Task: estimate the r2SCAN+U+rVV10 result for CoI₂·2H₂O [#2].
Answer: energy above hull (E_hull) 5 meV atom⁻¹, crystal density 3.95 g/cm³ and heat of formation with spin-orbit effects included -0.819 eV per atom

Task: estimate the DFT (r2SCAN) result for Sr₃CdRhO₆ [#167].
Answer: energy above hull (E_hull) 0.0 meV atom⁻¹, energy of cohesion 4.86 eV per atom and crystal density 6.16 g/cm³